At the non-SCC DFTB (tight binding) level, willemite-II Si3N4 (I-43d) shows a unit cell volume of 266.3 Å³, a number of atoms in the cell of 28 and a volume per atom of 9.511 Å³.
According to HSE06, Al3GaTe4 (Pm-3m, No. 221) has a cell volume V of 197.0 Å³ and a number of formula units Z of 1.
According to SevenNet-l3i5 (machine-learned potential), Si6TiV2 (C222, No. 21) has a unit-cell volume (Z = 2) of 237.1 Å³.
At the PBE level, dinickel phosphide (Fm-3m, No. 225) shows a cell volume V of 145.0 Å³ and a number of formula units Z of 4.
According to r2SCAN, zinc-blende aluminium antimonide has a unit cell volume of 236.4 Å³ and a number of formula units Z of 4.
According to EAM (force field), AuMo (Pm-3m, No. 221) has a volume of the conventional unit cell (Z = 1) of 33.27 Å³.
At the LAK level, BeK4P2 (R-3m, No. 166) shows a unit-cell volume (hexagonal axes, 21 atoms) of 667.4 Å³.
At the r²SCAN+rVV10 level, silver copper selenide (Pnma, No. 62) shows a conventional cell volume (12 atoms) of 223.1 Å³.
According to PBEsol, Si2WZr (P-6m2, No. 187) has a unit-cell volume of 68.03 Å³, a number of formula units Z of 1 and a volume per atom of 17.01 Å³.
At the r2SCAN level, RbLi2Sb (Pmmn) shows a unit-cell volume (Z = 2) of 237.6 Å³ and a volume per atom of 29.70 Å³.
At the PET-OMat-S (machine-learned potential) level, CoDyGa5 (P4/mmm, No. 123) shows a cell volume of 121.8 Å³ and a number of formula units Z of 1.
At the LDA+SOC level, MoS2Se2W (P3m1, No. 156) shows a conventional cell volume of 109.1 Å³, a number of formula units Z of 1 and a volume per atom of 18.18 Å³.
According to r2SCAN, MgHgPbSiP4 (I-4) has a cell volume (16 atoms) of 379.5 Å³ and a volume per atom of 23.72 Å³.
According to PBE+U, Cr2K2Nb4O13 (C2/m, No. 12) has a unit cell volume (42 atoms) of 629.2 Å³.
At the PET-MAD-S 1.6 (machine-learned potential) level, Bi3La6PS2 (C2/m, No. 12) shows a volume of the unit cell of 747.0 Å³ and a number of atoms in the cell of 24.
At the PBEsol level, MgPb3S4 (C2/m) shows a volume of the unit cell (Z = 2) of 378.9 Å³ and a volume per atom of 23.68 Å³.
According to PBEsol, GeSi (Pmma, No. 51) has a volume of the unit cell of 85.77 Å³, a number of atoms in the cell of 4 and a volume per atom of 21.44 Å³.
According to HSE06, Ru2CoCu (R-3m) (remark: doubtful) has a cell volume V (hexagonal axes) of 156.6 Å³, a number of atoms in the cell of 12 and a volume per atom of 13.05 Å³.
According to PET-OMat-S (machine-learned potential), V4S7Se (R3m) has a cell volume V (hexagonal axes, 36 atoms) of 644.9 Å³.
According to rev-vdW-DF2, Br2IIn (C2/m, No. 12) has a volume of the unit cell (Z = 2) of 288.9 Å³.
At the PET-OMat-S (machine-learned potential) level, Hg5S2SeTe2 (R3m) shows a cell volume V (hexagonal axes) of 948.5 Å³ and a number of atoms in the cell of 30.
According to r²SCAN+rVV10, FeZn2Cu (P4/mmm) has a volume of the conventional unit cell of 49.51 Å³ and a number of formula units Z of 1.
According to HSE06, SrMoO4 (Cmcm) has a cell volume V (24 atoms) of 404.3 Å³.
At the r2SCAN level, MgNiP2 (P2_1/c, No. 14) shows a unit cell volume (8 atoms) of 133.8 Å³.
At the r2SCAN level, CaRh3Sn2 (P6/mmm, No. 191) shows a volume of the conventional unit cell of 118.3 Å³ and a number of formula units Z of 1.
At the HSE06 level, BaBiSbZn (I4/mmm, No. 139) shows a cell volume of 501.5 Å³ and a number of atoms in the cell of 16.
At the r²SCAN+rVV10 level, BrScSe (Pmmn, No. 59) shows a unit cell volume of 160.1 Å³ and a number of formula units Z of 2.
At the r2SCAN level, NiV (P4/mmm, No. 123) shows a cell volume V of 23.12 Å³ and a number of atoms in the cell of 2.
At the PET-MAD-S 1.6 (machine-learned potential) level, CdCuS2Tl (P2/c, No. 13) shows a unit cell volume (10 atoms) of 249.2 Å³ and a volume per atom of 24.92 Å³.
According to HSE06, AlO8Ta2Y (I-4, No. 82) has a unit cell volume of 257.4 Å³ and a number of atoms in the cell of 24.
At the PBEsol level, Ga4Ta3 (Immm, No. 71) shows a unit cell volume (14 atoms) of 222.4 Å³.
At the PET-MAD-S 1.6 (machine-learned potential) level, YGa2InN4 (I-4m2) shows a volume of the unit cell of 187.2 Å³ and a number of atoms in the cell of 16.